Simulation summary

| formula | space group | theory | remark | result |
|---|---|---|---|---|
| fluorite-type PtSn2 | - | LDA | - | bulk elastic modulus 114 GPa |
| MnPd4H | #123 | r²SCAN | the magnetic order is undecided | largest atom-resolved magnetic moment 4.30 μB; saturation magnetization 0.00 T; absolute spin polarisation at the Fermi level 0.00 %; ferromagnetic stabilization energy relative to the lowest competing magnetic order -1 meV per magnetic atom |